First-principles data

Compound; Space group; Theory; Remark; Result
Na3MnH6; No. 148; HSEsol; -; unit-cell volume (hexagonal axes, 30 atoms) 315.0 Å³
SnSeTe; No. 156; rev-vdW-DF2; -; "unit-cell volume 83.74 Å³; number of formula units Z 1"
L11 PdPt; -; SevenNet-l3i5 (machine-learned potential); -; "unit-cell volume (hexagonal axes, Z = 3) 93.06 Å³; volume per atom 15.51 Å³"
Ti3Cu2; No. 139; PET-OMAD-S (machine-learned potential); -; "unit-cell volume 143.8 Å³; number of atoms in the cell 10"
CeCo2Ge2; No. 139; r2SCAN meta-GGA; -; "unit-cell volume 165.4 Å³; number of atoms in the cell 10"
SrHfS3; Pm-3m; DFT (PBE); -; unit-cell volume (5 atoms) 122.7 Å³
Sn2SbSe6; No. 12; r2SCAN+rVV10; -; "unit-cell volume 476.8 Å³; number of atoms in the cell 18"
MoSiO5; No. 62; r2SCAN+rVV10; -; "unit-cell volume 357.6 Å³; number of atoms in the cell 28; volume per atom 12.77 Å³"
Pt3ZnSb2; No. 63; vdW-DF2; -; "unit-cell volume 533.3 Å³; number of formula units Z 4"
NaCa2RhO4; No. 65; r2SCAN meta-GGA; -; "unit-cell volume 195.8 Å³; number of atoms in the cell 16"
WMo3Se4Te4; No. 156; SevenNet-l3i5+D3(BJ) (machine-learned potential); -; unit-cell volume (12 atoms) 264.7 Å³
Ti9N; No. 12; r2SCAN meta-GGA; -; "unit-cell volume 319.8 Å³; number of atoms in the cell 20"
Ni2PtGa; No. 119; r2SCAN meta-GGA; -; unit-cell volume (Z = 2) 100.2 Å³
BaMgPt2O6; No. 193; r2SCAN meta-GGA; -; unit-cell volume (Z = 2) 299.6 Å³
Mn2F7; No. 2; r2SCAN+U+rVV10; -; "unit-cell volume 236.9 Å³; number of atoms in the cell 18; volume per atom 13.16 Å³"
Mn4SeTe3; No. 99; PBE+D3(BJ); not the ground state; "unit-cell volume 162.4 Å³; number of formula units Z 1"
AuAg4In; No. 10; HSE03; -; "unit-cell volume 110.2 Å³; number of formula units Z 1"
InP; -; r2SCAN+rVV10; -; unit-cell volume (Z = 4) 203.9 Å³
H2CdGeO4; No. 6; DFT-LDA; -; "unit-cell volume 68.96 Å³; number of formula units Z 1; volume per atom 8.620 Å³"
Ti3Si3N8; No. 166; PET-OMat-S+D3(BJ) (machine-learned potential); -; unit-cell volume (hexagonal axes, Z = 3) 402.9 Å³
AuI; No. 186; DFT (PBE); -; unit-cell volume (Z = 2) 141.4 Å³
Ti4CoPd3; No. 123; r2SCAN meta-GGA; -; "unit-cell volume 119.4 Å³; number of formula units Z 1"
Cs2Li2Cd2Te3Se; C2; r2SCAN meta-GGA; -; "unit-cell volume 663.0 Å³; number of formula units Z 2"
Fe4GaS8; No. 216; r2SCAN+rVV10; -; "unit-cell volume 863.7 Å³; number of atoms in the cell 52; volume per atom 16.61 Å³"
LiNbTe2; No. 194; optB88-vdW; -; unit-cell volume (8 atoms) 184.9 Å³
Ba2FePbO6; No. 225; DFT (PBEsol); not the ground state; "unit-cell volume 549.5 Å³; number of formula units Z 4"
Sb2PoO2; No. 12; r2SCAN+rVV10; -; unit-cell volume (Z = 2) 200.2 Å³
RuGa2; No. 70; r2SCAN+rVV10; -; "unit-cell volume 332.6 Å³; number of formula units Z 8"
CdIn2SiO6; No. 187; r2SCAN+D3(BJ); -; unit-cell volume (10 atoms) 125.3 Å³
Ta2Ru3Ni3; No. 47; PET-OMat-S (machine-learned potential); -; "unit-cell volume 108.7 Å³; number of formula units Z 1; volume per atom 13.58 Å³"
Ca7SnTa12O38; No. 146; r2SCANh; -; unit-cell volume (hexagonal axes, 174 atoms) 2396 Å³
Cu2ZrBi2; No. 164; DFT (PBEsol); -; "unit-cell volume 113.8 Å³; number of formula units Z 1"